DFT results

Within r2SCAN with spin–orbit coupling, HgGeSe (space group Pmn2₁) (remark: The undoped crystal's own electrons and holes change the coefficient by 10 μV/K or more up to 10¹⁹ per cm³ at 600 K and up to 10²⁰ at 900 K, and the second set's often at heavier doping and lower temperature too. Those values, of which some even have their sign reversed, hang on the gap, and on giving electrons and holes the same relaxation time. r2SCAN usually makes a gap too narrow. HSE06 gives these bands a gap of 0.45 eV) is found to have a c-axis Seebeck coefficient α_c (undoped, T = 300 K) of -48 μV/K, a c-axis Seebeck coefficient α_c (undoped, T = 600 K) of -58 μV/K and a c-axis Seebeck coefficient α_c (undoped, T = 900 K) of -74 μV/K. BiIn₂S₄ (space group Imma) was studied in r2SCAN with spin–orbit coupling (remark: The undoped crystal's own electrons and holes change the coefficient by 10 μV/K or more up to 10²¹ per cm³ at 300 K, up to 10²¹ at 600 K and up to 10²¹ at 900 K, and the second set's often at heavier doping and lower temperature too. Those values, of which some even have their sign reversed, hang on the overlap, and on giving electrons and holes the same relaxation time. r2SCAN can close a real gap. HSE06 gives these bands no gap), where its intrinsic S at 300 K equals -3 μV/K, its intrinsic S at 600 K equals -6 μV/K and its intrinsic S at 900 K equals -9 μV/K. Within HSE06 with spin–orbit coupling, Th3Sb4 (space group I-43d) is found to have an intrinsic S at 300 K of 28 μV/K, an intrinsic S at 600 K of 19 μV/K and an intrinsic S at 900 K of 14 μV/K. Zn₃Sb₂ (space group C2/m) was studied in r2SCAN with spin–orbit coupling (remark: The undoped crystal's own electrons and holes change the coefficient by 10 μV/K or more up to 10²⁰ per cm³ at 300 K, up to 10²⁰ at 600 K and up to 10²⁰ at 900 K, and the second set's often at heavier doping and lower temperature too. Those values, of which some even have their sign reversed, hang on the overlap, and on giving electrons and holes the same relaxation time. r2SCAN can close a real gap. HSE06 gives these bands no gap), where its intrinsic S at 300 K equals -28 μV/K, its intrinsic S at 600 K equals -35 μV/K and its intrinsic S at 900 K equals -42 μV/K. BaCaZnSb₂ (space group Cmc2₁) was studied in HSE06 with spin–orbit coupling, where its Seebeck coefficient S_a of the undoped material at 300 K equals -438 μV/K, its Seebeck coefficient S_a of the undoped material at 600 K equals -265 μV/K, its Seebeck coefficient S_a of the undoped material at 900 K equals -206 μV/K, its intrinsic Seebeck coefficient along the b axis at 600 K equals 79 μV/K and its intrinsic Seebeck coefficient along the b axis at 900 K equals 68 μV/K. Within r2SCAN with spin–orbit coupling, ordered Cd₀.₈Zn₀.₂O (space group I4) (remark: The undoped crystal's own electrons and holes change the coefficient by 10 μV/K or more up to 10¹⁹ per cm³ at 300 K, up to 10²⁰ at 600 K and up to 10²⁰ at 900 K, and the second set's often at heavier doping and lower temperature too. Those values, of which some even have their sign reversed, hang on the gap, and on giving electrons and holes the same relaxation time. r2SCAN usually makes a gap too narrow. HSE06 gives these bands a gap of 1.05 eV) is found to have an intrinsic S at 300 K of -198 μV/K, an intrinsic S at 600 K of -90 μV/K and an intrinsic S at 900 K of -64 μV/K. Within HSE06 with spin–orbit coupling, ordered BaTe₀.₅Se₁.₅ (space group Immm) is found to have an intrinsic S at 300 K of -3 μV/K, an intrinsic S at 600 K of -2 μV/K and an intrinsic S at 900 K of -8 μV/K. Ca2ZnP2 (space group Cmc21) was studied in HSE06 with spin–orbit coupling, where its Seebeck coefficient S_a of the undoped material at 900 K equals -536 μV/K, its intrinsic Seebeck coefficient along the b axis at 900 K equals 328 μV/K and its c-axis Seebeck coefficient α_c (undoped, T = 900 K) equals -108 μV/K.